* Ge6Sn2Se7Te (space group Pm): DFT-r2SCAN cell volume (16 atoms) 406.4 Å³, volume per atom 25.40 Å³
* Na₂BaO₂ (space group P3̄m1): DFT-r2SCAN cell volume 83.82 Å³, number of formula units Z 1